PBEsol+DMFT gives HfV<sub>3</sub>P<sub>2</sub> in I4mm (+0.75% (110) biaxial strain) a Sommerfeld coefficient of 15.792 mJ/(mol K²).

PBEsol+DMFT gives Mn6GaSn2Si3 in Cmmm (at 8 GPa) a Sommerfeld coefficient of 69.12 mJ/(mol K²).